First-principles data

SnGeTe2 (Cm) was studied in DFT (PBEsol), where its unit-cell volume (8 atoms) equals 227.9 Å³.

Ag₂BaCa₃Ir₂N₂ (#69) was studied in r2SCAN meta-GGA, where its unit cell volume equals 834.7 Å³, its number of formula units Z equals 4 and its volume per atom equals 20.87 Å³.

BrMg₂P (#160) was studied in PBEsol+D3(BJ), where its unit cell volume (hexagonal axes, Z = 3) equals 308.7 Å³.

Within r2SCAN+U+rVV10, I₆In₂RbTi (#1) is found to have a unit-cell volume (10 atoms) of 422.3 Å³.

AuInSTe (#9) was studied in r2SCAN+SOC, where its cell volume (Z = 4) equals 473.0 Å³.

Al4AsSb3 (Cmmm) was studied in PET-OMat-S (machine-learned potential), where its unit cell volume equals 343.1 Å³ and its number of atoms in the cell equals 16.

YNiCu11 (C2/m) was studied in r2SCAN meta-GGA, where its conventional cell volume equals 332.5 Å³ and its number of formula units Z equals 2.

Within r2SCAN meta-GGA, ReCo2Ir (Cmcm) is found to have a unit cell volume (16 atoms) of 198.4 Å³ and a volume per atom of 12.40 Å³.